DFT results

Task: estimate the revTPSS result for a Pd_Ru center (site 1 of 4) in Ru4Rh3Co5 (#156) (25% Pd substitution).
Answer: density of states within about 0.4 eV of the Fermi level 1.218 states/eV per atom, spin polarisation near the Fermi level -3.73 %, net spin moment of the cell 8.697 μB and largest spin moment on one atom 1.804 μB

Task: estimate the r2SCAN+SOC result for an As_N center in ordered Hf2In0.5Ga0.5N (#187) (sublattice concentration 1/8).
Answer: density of states within about 0.4 eV of the Fermi level 0.324 states/eV per atom

Q: What does WC give for Ta3Nb2Bi (#65)?
A: The density of states within about 0.4 eV of the Fermi level is 0.741 states/eV per atom and the energy of mixing from Nb5Bi and Ta5Bi in the Cmmm structure is 14.79 meV/atom.

Q: What does rev-vdW-DF2 give for ordered ZrTe1.25S0.75 (#8) (remark: doubtful: the average over energy may be far from the value at the Fermi level itself, and can even change the other way)?
A: The density of states within about 0.4 eV of the Fermi level is 0.260 states/eV per atom.

Q: What does PBEsol give for Pb substituting for Ti in C54 TiSi2 (Fddd) (1 in 12)?
A: The density of states within about 0.4 eV of the Fermi level is 0.396 states/eV per atom.

Task: estimate the N12 result for Pt3RhCu2Al6 (#107) (-1% biaxial strain parallel to (001)).
Answer: density of states within about 0.4 eV of the Fermi level 0.337 states/eV per atom, energy relative to the unstrained cell 1.954 meV/atom and mean in-plane stress, positive in tension -1.671 GPa

Q: What does BEEF-vdW give for Nb10SnPb (C2/m) (-1.5% uniaxial strain along [100])?
A: The density of states within about 0.4 eV of the Fermi level is 0.873 states/eV per atom, the energy relative to the unstrained cell is 1.895 meV/atom and the uniaxial stress, positive in tension is -2.038 GPa.

Q: What does r2SCAN+D3(BJ) give for CuSiTe3 (#148)?
A: The density of states within about 0.4 eV of the Fermi level is 0.640 states/eV per atom and the highest zone-centre vibration of the computed cell is 465.6 cm⁻¹.

Q: What does OFR2 give for Ti3W2Rh (#139) (I4/mmm ordering, 56% unlike pairs)?
A: The density of states within about 0.4 eV of the Fermi level is 0.900 states/eV per atom.

Task: estimate the PBEsol result for FeRhCu2 (#119).
Answer: density of states within about 0.4 eV of the Fermi level 0.678 states/eV per atom, spin polarisation near the Fermi level -29.09 % and largest spin moment on one atom 2.908 μB

Q: What does r2SCAN+rVV10 give for a Sb_Co center in cubic Laves phase NbCo2 (25% Sb substitution)?
A: The density of states within about 0.4 eV of the Fermi level is 1.189 states/eV per atom.

Q: What does PBEsol give for ordered Hf0.25Zr0.25Ti0.5N (#10)?
A: The density of states within about 0.4 eV of the Fermi level is 0.382 states/eV per atom.

Task: estimate the MS0 result for In4SbAs3Sn4S4 (#160).
Answer: density of states within about 0.4 eV of the Fermi level 0.125 states/eV per atom

Task: estimate the LDA result for Au4Al (#87).
Answer: density of states within about 0.4 eV of the Fermi level 0.277 states/eV per atom

Q: What does HSE06 give for TiMoS2TeSe (#156) (superlattice period 2 + 2)?
A: The density of states within about 0.4 eV of the Fermi level is 0.203 states/eV per atom.

Task: estimate the PBEsol result for TaMoC2 (#187) (superlattice period 1 + 1).
Answer: density of states within about 0.4 eV of the Fermi level 0.510 states/eV per atom

Task: estimate the AM05 result for CoFe3PdNi (Pm).
Answer: density of states within about 0.4 eV of the Fermi level 0.951 states/eV per atom, spin polarisation near the Fermi level -42.98 % and largest spin moment on one atom 2.677 μB

Task: estimate the HSE06 result for ordered Sn0.2Ge0.8 (#12) (remark: doubtful).
Answer: density of states within about 0.4 eV of the Fermi level 0.080 states/eV per atom

Task: estimate the HSE06 result for CoPt3Al12 (#123) ((001) plane strained biaxially by -2.25%, remaining dimensions unchanged).
Answer: density of states within about 0.4 eV of the Fermi level 0.294 states/eV per atom

Q: What does r²SCAN give for a V_Ga (q = 0) center (site 3 of 3) in Mg6InGa5 (#12) (periodic cell with 24 atoms)?
A: The density of states within about 0.4 eV of the Fermi level is 0.354 states/eV per atom.

Task: estimate the HSE06 result for a Co_Ni center in RhNiSi2 (#99) (25% Co substitution).
Answer: density of states within about 0.4 eV of the Fermi level 0.351 states/eV per atom

Q: What does r²SCAN give for ordered Sn0.5625Si0.4375 (#156) (under 6 GPa)?
A: The density of states within about 0.4 eV of the Fermi level is 0.139 states/eV per atom.

Q: What does PBEsol give for an In_Nb center (site 1 of 2) in NbRh (#51) (sublattice concentration 1/12)?
A: The density of states within about 0.4 eV of the Fermi level is 0.858 states/eV per atom.

Q: What does LDA give for a V_Bi (q = 0) center (12-fold site) in YAuBi2 (#12) (periodic cell with 32 atoms)?
A: The density of states within about 0.4 eV of the Fermi level is 0.398 states/eV per atom.

Q: What does r²SCAN give for a Mg_Ge center in Cr3Ge (#223) (sublattice concentration 1/8)?
A: The density of states within about 0.4 eV of the Fermi level is 0.702 states/eV per atom.

Q: What does HSE12s give for VCrB4 (Pmma) (on the lattice of VWB4)?
A: The density of states within about 0.4 eV of the Fermi level is 0.189 states/eV per atom, the spin polarisation near the Fermi level is 31.24 % and the largest spin moment on one atom is 2.791 μB.

Task: estimate the HSE06 result for IrRhPt4Al8 (#10).
Answer: density of states within about 0.4 eV of the Fermi level 0.117 states/eV per atom and energy of mixing from RhPt2Al4 and IrPt2Al4 in the R-3m structure 0.255 meV/atom

Q: What does r2SCAN+SOC give for a neutral Zn-on-Sb antisite (5-fold site) in Ti2ZnSb3 (P-4m2) (24-atom cell)?
A: The density of states within about 0.4 eV of the Fermi level is 0.648 states/eV per atom.

Q: What does HSE06 give for Ta substituting for Nb (8-fold site) in Ti2Nb5Mo (I4/mmm) (10% Ta)?
A: The density of states within about 0.4 eV of the Fermi level is 1.124 states/eV per atom.

Q: What does r2SCAN+SOC give for Ag substituting for Nb in NbRu2Al (Fm-3m) (1 in 8)?
A: The density of states within about 0.4 eV of the Fermi level is 0.293 states/eV per atom.

Task: estimate the r²SCAN result for Cu2SnSeTe2 (#36) (in the unit cell of Cu2GeSeTe2).
Answer: density of states within about 0.4 eV of the Fermi level 0.190 states/eV per atom

Q: What does revTPSS give for Heusler TiCu2Al?
A: The density of states within about 0.4 eV of the Fermi level is 0.457 states/eV per atom.